DFT results

Crystal & Space group & System & Method & Result \\
\hline
Ni3Rb2S4 & Fmmm & temp. 600 K & r2SCAN meta-GGA & median group speed of heat-carrying modes in the direction of best heat conduction 1.8 km s⁻¹; median τph (heat carriers, highest-κ direction) 2.6 ps \\
Ca3NiMnO6 & R-3c & - & r2SCAN+U & in-plane (ab) hole effective mass 5.1 mₑ; c-axis hole effective mass 3.3 mₑ \\
BaIn(BF4)F2 & P1 & electrons & r2SCAN+SOC & thermopower at 600 K for a doping level of 1e+18 cm⁻³ -572 uV/K; thermopower at 600 K for a doping level of 1e+19 cm⁻³ -374 uV/K; thermopower at 600 K for a doping level of 1e+20 cm⁻³ -189 uV/K; thermopower at 600 K for a doping level of 1e+21 cm⁻³ -78 uV/K \\
NiO6PdY2 & C2/m & - & r2SCAN+U & electron effective mass m* 4.30 mₑ \\
AgLa4OSn & Cmcm & - & r2SCAN meta-GGA & EFG tensor eigenvalue Vzz for Ag 12.3 ×10²¹ V/m²; EFG asymmetry (Ag) 0.08; EFG tensor eigenvalue Vzz for Sn -7.28 ×10²¹ V/m²; EFG asymmetry (Sn) 0.43; EFG tensor eigenvalue Vzz for O 3.93 ×10²¹ V/m²; EFG asymmetry (O) 0.02 \\
YSn3Se6 & P21/m & 119Sn Mössbauer spectrum & r2SCAN+rVV10 & average Mössbauer isomer shift (IS) referenced to CaSnO3 or SnO2 2.65 mm/s \\
Ga4Ir2Sc3 & - & slab cut parallel to the (001) plane, thickness t ≈ 14 Å (ordered-cell indices), Al substitution at the outermost Ga sites & r2SCAN meta-GGA & work function 4.3 eV \\
ZnFeF4 & Cmmm & - & r2SCAN+U & average partial charge on zinc by Bader partitioning 1.53 e; average partial charge on iron by Bader partitioning 1.61 e; average partial charge on fluorine by Bader partitioning -0.79 e \\
Ca2Rh2Sn & C2/c & - & r2SCAN meta-GGA & G 31.4 GPa; Young's modulus of elasticity 82.8 GPa; ν 0.32; density 6.07 g/cc; K 72.8 GPa; AU 0.41 \\
V4Pd5 & I4/mmm & - & r2SCAN meta-GGA & magnetization M 0.0 μ_B/atom \\
AlPd2SbTi2 & I-42d & - & r2SCAN meta-GGA & average partial charge on titanium by Bader partitioning 1.46 e; average partial charge on palladium by Bader partitioning -2.06 e; average partial charge on aluminum by Bader partitioning 1.48 e; average partial charge on antimony by Bader partitioning -0.29 e \\
Hf2MnRu & P4/mmm & - & r2SCAN meta-GGA & bare conduction-electron plasma energy Ep 3.37 eV; minimum Drude plasma frequency over polarization directions 2.84 eV; lowest plasmon frequency 13.23 eV; −Re(ε)/Im(ε) at a wavelength of 633 nm 0.03; solar absorptance αs (opaque) 41 %; visible light transmission (VLT) through a 10 nm film 24 % \\
Ca2O12Si4Zr & P21/m & n-type conduction & HSE06+SOC & thermopower at 900 K for a doping level of 1e+18 cm⁻³ -707 uV/K; thermopower at 900 K for a doping level of 1e+19 cm⁻³ -509 uV/K; thermopower at 900 K for a doping level of 1e+20 cm⁻³ -315 uV/K; thermopower at 900 K for a doping level of 1e+21 cm⁻³ -144 uV/K \\
CoSi(110)/Ti3Se4(10-10) interface & - & - & r2SCAN+rVV10 & smallest cross-interface atomic separation 2.29 angstrom \\
Al2O6Te & P-31m & - & r2SCAN meta-GGA & electron effective mass m* 0.35 mₑ \\
V2WO8 & Cm & - & r2SCAN meta-GGA & bulk modulus B0 95 GPa \\